| formula | space group | system | theory | result |
|---|---|---|---|---|
| (001) Nb₂TaSi₆ surface | C222, No. 21 | 13.1 Å film | WC | density of states within about 0.2 eV of the Fermi level 0.614 states/eV per atom |
| Y3Cu2Au | P4/mmm | - | DFT (r2SCAN) | electrons per atom (filled shells, Y 4d) 2.2; band centre from the Fermi level (filled shells, Y 4d) -2.10 eV; electrons per atom (filled shells, Cu 3d) 9.7; band centre from the Fermi level (filled shells, Cu 3d) -3.09 eV; electrons per atom (filled shells, Au 5d) 9.6; band centre from the Fermi level (filled shells, Au 5d) -5.17 eV |